Q: What does r2SCAN give for orthorhombic Y₆Rh₂In in Immm, No. 71?
A: The Re(ε) at 633 nm is -0.66 and the dielectric loss factor ε″ at 633 nm wavelength is 18.

Q: What does r2SCAN+rVV10 give for the rhombohedral BiSiTe₃(011̄5) surface in R3̄, No. 148 (outermost layer Te, subsurface Te, Bi, Si and Te)?
A: The surface energy is 0.34 J/m^2.

Q: What does r2SCAN give for BaTiO3 in P63/mmc?
A: The electron effective mass in the ab plane is 0.83 m₀ and the effective mass of electrons along the crystallographic c axis is 0.77 m₀.
Experiment gives BaTiO3 (P4mm) an electron mass of 6.5 m_e (n-type). Experiment gives BaTiO3 (phase not stated) an electron mass of 10 m_e (smallest effective mass, slightly oxygen-deficient).

Task: estimate the r2SCAN (on a learned potential's structures, which DFT didn't relax again where its forces were small, with any size correction from that potential's own relaxations) result for orthorhombic nickel sulphate in Cmcm, No. 63 (ion: Cu, by: interstitial, directions: 1).
Answer: Em (Cu_i, lowest-barrier path) 1.45 eV

Q: What does SevenNet-l3i5 (machine-learned potential) give for orthorhombic KRbCl₂F₂ in Cmcm, No. 63?
A: The bulk elastic modulus is 16 GPa.

Q: What does r2SCAN+rVV10 give for monoclinic Cd₆S₄SeTe in Cm, No. 8?
A: The reciprocal of the direction-averaged inverse hole effective mass is 0.328 m₀.

Q: What does r2SCAN give for triclinic GaPOS₃ in P1, No. 1?
A: The maximum thickness-shear electromechanical coupling coefficient k² is 1.9 %, the max. e31,f (clamped film) is 0.26 C m⁻² and the largest piezoelectric energy harvesting (PEH) figure of merit is 0.89 GPa.

Q: What does r2SCAN give for CsPbF3 in R3c?
A: The bulk-to-shear modulus ratio is 4.79, the vl is 2.66 km s⁻¹, the transverse sound velocity is 1.07 km s⁻¹, the average elastic wave velocity vm is 1.22 km s⁻¹, the Debye temperature is 129 K and the minimum lattice thermal conductivity is 0.34 W m⁻¹ K⁻¹.

Q: What does PBEsol give for PdZnIn4 in P4/mmm?
A: The lowest zone-center optical phonon frequency (negative if imaginary) is 72.81 cm^-1.

Q: What does r2SCAN give for trigonal CeAm₂O₆ in P3̄m1, No. 164?
A: The electronic density of states N(EF) with SO coupling is 0.70 per eV per atom.

Task: estimate the optB88-vdW result for Ca incorporated on the Sr sublattice in rhombohedral SrZrPI in R3m, No. 160 (1 out of 7) (remark: doubtful: the average over energy may be far from the value at the Fermi level itself, and can even change the other way).
Answer: DOS within ~0.4 eV of EF 0.598 states/eV per atom

Q: What does r2SCAN give for orthorhombic BaCu₅In₂ in Immm, No. 71?
A: The modulus of the indium nuclear quadrupole coupling e²Qq/h is 267 MHz and the highest nuclear quadrupole resonance frequency of indium is 44.4 MHz.

Q: What does HSE06+SOC give for mobile holes (h⁺) in cubic double perovskite strontium zinc tungstate?
A: The thermopower at 900 K for a doping level of 1e+18 cm⁻³ is 838 uV/K, the thermopower at 900 K for a doping level of 1e+19 cm⁻³ is 640 uV/K, the thermopower at 900 K for a doping level of 1e+20 cm⁻³ is 442 uV/K and the thermopower at 900 K for a doping level of 1e+21 cm⁻³ is 248 uV/K.

Task: estimate the r2SCAN+rVV10 shifted to the HSE06 gap result for K2PuBr6 in C2/m.
Answer: n (λ = 589 nm, E at 18° to a) 1.94, RI at 589 nm (along b) 1.96 and n(589 nm) at 53° from c 2.07

Q: What does r2SCAN+rVV10 give for orthorhombic C₃H₅CdNO₂S in P2₁2₁2₁, No. 19?
A: The electron effective mass is 1.10 m₀.

Task: estimate the r2SCAN+U result for NaCo2InF8 in Cmmm.
Answer: electron effective mass along a 0.56 m₀, electron effective mass along [010] 0.58 m₀ and effective mass of electrons along the crystallographic c axis 0.65 m₀

Task: estimate the r2SCAN result for K2Pa(PO4)2 in P-3.
Answer: electron effective mass 11.00 m₀

Q: What does r2SCAN give for Sc3Mg2Ni3 in P63/mcm?
A: The width of the hyperbolic region is 0.00 eV and the average interband contribution to Im(ε) in the 800–2500 nm range is 46.

Task: estimate the r2SCAN result for Am2O2(CO3) in Cmcm.
Answer: 6d orbital population per Am atom (occupied states) 1.1, normalized first moment of the occupied Am 6d projected density of states about the VBM -4.72 eV, 5f orbital population per Am atom (occupied states) 6.2, normalized first moment of the occupied Am 5f projected density of states about the VBM -0.81 eV, 2p orbital population per C atom (occupied states) 1.4 and normalized first moment of the occupied C 2p projected density of states about the VBM -8.55 eV

Q: What does r2SCAN give for tetragonal La₂Rh₄Sn₃Ge in P4̄m2, No. 115?
A: The lanthanum electric field gradient (Vzz) is 3.27 ×10²¹ V/m², the lanthanum electric field gradient (EFG) asymmetry parameter is 0.33, the modulus of the lanthanum nuclear quadrupole coupling e²Qq/h is 16.3 MHz, the highest nuclear quadrupole resonance frequency of lanthanum is 3.46 MHz, the germanium electric field gradient (Vzz) is -5.97 ×10²¹ V/m² and the germanium electric field gradient (EFG) asymmetry parameter is 0.00.

Task: estimate the r2SCAN+rVV10 result for K3Nd4InTe8 in R-3m (temperature: 500).
Answer: maximum directional lattice thermal conductivity at 500 K from the Boltzmann transport equation with r2SCAN 0.89 W m⁻¹ K⁻¹, κL (avg., isotopically pure, 500 K, r2SCAN-BTE) 0.81 W m⁻¹ K⁻¹, four-phonon contribution to the total scattering rate of heat-carrying phonons at 500 K (BTE, r2SCAN) 25.9 %, cutoff MFP giving half of the total lattice thermal conductivity at 500 K by the BTE with the r2SCAN meta-GGA 5.9 nm, BTE-calculated LTC along the a axis at 500 K using r2SCAN 0.89 W m⁻¹ K⁻¹ and r2SCAN lattice thermal conductivity κL in the b direction at 500 K from the phonon Boltzmann equation 0.89 W m⁻¹ K⁻¹

Task: estimate the r2SCAN result for rhombohedral Cs₃TlF₄ in R3m, No. 160.
Answer: average volume per atom 26.4 A^3/atom

Task: estimate the HSE06 result for orthorhombic TiWP in Pmmn, No. 59.
Answer: calculated energy band gap 0.00 eV

Task: estimate the HSE06 result for the Li-Li pair (Li_Ga–Li_Ga) in wurtzite gallium(III) nitride.
Answer: spin magnetic moment in the -3 charge state 1 Bohr magnetons